PBEsol predicts that the (110) surface of SrAuAg (space group Pnma) (6.0 Å film) has a density of states within about 0.2 eV of the Fermi level of 0.304 states/eV per atom. r2SCAN gives a (100)-oriented film of HfMo2Ga2 (roughly 10 angstroms thick, using the ordered phase's crystallographic axes, outermost gallium atoms replaced by indium) a density of states within about 0.2 eV of the Fermi level of 0.719 states/eV per atom. r2SCAN gives Ba2Pt2Al (10-10) (space group R-3m, No. 166) (film thickness 7.5 Å) a density of states within about 0.2 eV of the Fermi level of 0.605 states/eV per atom. PBEsol gives Sc4Au3 (space group R-3m, No. 166) a density of states within about 0.2 eV of the Fermi level of 1.095 states/eV per atom, a shear modulus (Hill average) of 26.56 GPa, a Young's modulus (Hill average) of 72.74 GPa, an elastic constant C11 of 134.2 GPa, an elastic constant C12 of 87.33 GPa and an elastic constant C13 of 66.56 GPa. PBEsol predicts that Hf4BN (space group Cmmm, No. 65) has a density of states within about 0.2 eV of the Fermi level of 0.580 states/eV per atom, a shear modulus (Hill average) of 85.25 GPa, a Young's modulus (Hill average) of 219.9 GPa, a Drude plasma energy (mean over directions) of 3.664 eV, a resistivity times mean free path, ρλ (mean over directions) of 14.25 10⁻¹⁶ Ω m² and a Poisson's ratio (Hill average) of 0.289. LDA (VWN) gives PtIn2 (space group Fm-3m, No. 225) (shear strain of +4.5% between the [110] and [001] directions) a density of states within about 0.2 eV of the Fermi level of 0.389 states/eV per atom and a mean Fermi velocity of 10.97 10⁵ m/s. HSE12s gives Co2Pt3 (110) (space group I4/mmm, No. 139) (film thickness 7.6 Å) a density of states within about 0.2 eV of the Fermi level of 0.248 states/eV per atom, a spin polarisation near the Fermi level of -5.12 % and a largest spin moment on one atom of 2.697 μB. rev-vdW-DF2 gives PdB (space group I4/mmm) a density of states within about 0.2 eV of the Fermi level of 0.264 states/eV per atom and a mean Fermi velocity of 4.726 10⁵ m/s. SG4 predicts that NbW5Mo (space group Fmm2, No. 42) (+2% isotropic strain within the (010) plane) has a density of states within about 0.2 eV of the Fermi level of 0.453 states/eV per atom. r2SCAN gives Zn3CuO4 (space group P-43m, No. 215) (remark: doubtful: the average over energy may be far from the value at the Fermi level itself, and can even change the other way) a density of states within about 0.2 eV of the Fermi level of 0.599 states/eV per atom. MS-B86bl gives Pd2PtSn (space group P4/mmm, No. 123) (-4.5% isotropic strain within the (001) plane) a density of states within about 0.2 eV of the Fermi level of 0.237 states/eV per atom, a mean Fermi velocity of 3.343 10⁵ m/s, an energy relative to the unstrained cell of 64.53 meV/atom and a mean in-plane stress, positive in tension of -15.12 GPa. PBEsol gives Pd3CuZn (010) (space group Cmcm, No. 63) (film thickness 8.3 Å) a density of states within about 0.2 eV of the Fermi level of 0.528 states/eV per atom. HSE06 predicts that TiPdNiAl (110) (space group F-43m, No. 216) (film thickness 6.4 Å) (remark: doubtful) has a density of states within about 0.2 eV of the Fermi level of 0.311 states/eV per atom. r2SCAN predicts that TaTi3 (space group I4/mmm, No. 139) has a density of states within about 0.2 eV of the Fermi level of 1.454 states/eV per atom, a mean Fermi velocity of 3.175 10⁵ m/s, a Drude plasma energy (mean over directions) of 5.390 eV, a Drude plasma energy (in the basal plane) of 5.266 eV, a Drude plasma energy (along c) of 5.632 eV and a resistivity times mean free path, ρλ (mean over directions) of 6.584 10⁻¹⁶ Ω m². HSE06 predicts that Ti3Ru2 (110) (space group P4/mmm, No. 123) (film thickness 8.6 Å) has a density of states within about 0.2 eV of the Fermi level of 0.499 states/eV per atom. r2SCAN predicts that Nb6IrNi (space group Pm-3, No. 200) has a density of states within about 0.2 eV of the Fermi level of 0.757 states/eV per atom. r2SCAN gives ordered CaZn0.5Cd1.5GaAl (space group C2, No. 5) (shear strain of +1.5% between the [001] and [010] directions) a density of states within about 0.2 eV of the Fermi level of 0.317 states/eV per atom, an energy relative to the unstrained cell of 0.417 meV/atom and a shear stress of 0.453 GPa. PBEsol predicts that BaLi3 (space group Pmmm, No. 47) has a density of states within about 0.2 eV of the Fermi level of 0.731 states/eV per atom, a mean Fermi velocity of 3.834 10⁵ m/s, a shear modulus (Hill average) of 7.94 GPa, a Young's modulus (Hill average) of 19.23 GPa, a Drude plasma energy (mean over directions) of 3.563 eV and a resistivity times mean free path, ρλ (mean over directions) of 17.47 10⁻¹⁶ Ω m². PBEsol predicts that Ta2CN (space group P3m1, No. 156) has a density of states within about 0.2 eV of the Fermi level of 0.610 states/eV per atom and a mean Fermi velocity of 3.605 10⁵ m/s. HSE06 predicts that CaYCuAl (space group F-43m) (on the lattice of CaYCuGa) has a density of states within about 0.2 eV of the Fermi level of 0.460 states/eV per atom and a mean Fermi velocity of 5.938 10⁵ m/s. TM predicts that InTeS2 (11-20) (space group R-3m, No. 166) (film thickness 13.2 Å) has a density of states within about 0.2 eV of the Fermi level of 0.264 states/eV per atom. LDA predicts that rutile MoO2 (space group P4_2/mnm, No. 136) has a density of states within about 0.2 eV of the Fermi level of 1.034 states/eV per atom, a spin polarisation near the Fermi level of 30.24 % and a largest spin moment on one atom of 0.803 μB. r²SCAN+SOC gives Hf2ZrCN2 (space group P3m1) (+3% uniaxial strain along [11-20]) a density of states within about 0.2 eV of the Fermi level of 0.260 states/eV per atom, an energy relative to the unstrained cell of 13.85 meV/atom and a uniaxial stress, positive in tension of 12.04 GPa. HSE03 predicts that MgScTiCSn (space group Pmmm) (+0.75% uniaxial strain along [010]) has a density of states within about 0.2 eV of the Fermi level of 0.448 states/eV per atom, an energy relative to the unstrained cell of 0.520 meV/atom and a uniaxial stress, positive in tension of 1.335 GPa. r2SCAN predicts that CrCu5P (space group P4/mmm, No. 123) (remark: not the ground state) has a density of states within about 0.2 eV of the Fermi level of 0.446 states/eV per atom, a spin polarisation near the Fermi level of 26.59 % and a largest spin moment on one atom of 3.428 μB. PBEsol predicts that TaAl4 (space group I4/m, No. 87) has a density of states within about 0.2 eV of the Fermi level of 0.562 states/eV per atom, a Drude plasma energy (mean over directions) of 4.116 eV, a Drude plasma energy (in the basal plane) of 4.444 eV, a Drude plasma energy (along c) of 3.367 eV, a resistivity times mean free path, ρλ (mean over directions) of 12.83 10⁻¹⁶ Ω m² and a resistivity times mean free path, ρλ (in the basal plane) of 11.21 10⁻¹⁶ Ω m². r2SCAN gives TiCuZnIn (space group Pmmm, No. 47) a density of states within about 0.2 eV of the Fermi level of 0.758 states/eV per atom and a mean Fermi velocity of 3.521 10⁵ m/s. LDA predicts that ZrCuAg (space group P4/nmm) has a density of states within about 0.2 eV of the Fermi level of 0.488 states/eV per atom. HISS predicts that Sc2Zr3Ni2 (space group C2/m) has a density of states within about 0.2 eV of the Fermi level of 0.647 states/eV per atom. PBEsol predicts that TiMnCo6 (space group P4/mmm, No. 123) (+0.5% isotropic strain within the (001) plane) has a density of states within about 0.2 eV of the Fermi level of 1.225 states/eV per atom, a spin polarisation near the Fermi level of 24.56 %, a largest spin moment on one atom of 1.662 μB, an energy relative to the unstrained cell of 0.695 meV/atom and a mean in-plane stress, positive in tension of 1.809 GPa. PBEsol gives MgTiZn2 (space group Fm-3m, No. 225) a density of states within about 0.2 eV of the Fermi level of 0.519 states/eV per atom, a mean Fermi velocity of 3.422 10⁵ m/s, a shear modulus (Hill average) of 52.96 GPa, a Young's modulus (Hill average) of 133.1 GPa, an elastic constant C11 of 128.2 GPa and an elastic constant C12 of 72.41 GPa. HSE06 gives ordered Zr0.5Ti0.5Cu2In (space group P4/mmm, No. 123) a density of states within about 0.2 eV of the Fermi level of 0.359 states/eV per atom, a shear modulus (Hill average) of 62.61 GPa, a Young's modulus (Hill average) of 160.8 GPa, an elastic constant C11 of 225.0 GPa, an elastic constant C12 of 49.82 GPa and an elastic constant C13 of 99.56 GPa.